Calculations on S3SeSnZr (space group Pmn2_1) with r2SCAN+rVV10 yield an elastic constant C11 of 136 GPa, an elastic constant C12 of 29.1 GPa, an elastic constant C13 of 10.3 GPa, an elastic constant C22 of 103 GPa, an elastic constant C23 of 11.8 GPa and an elastic constant C33 of 30.6 GPa.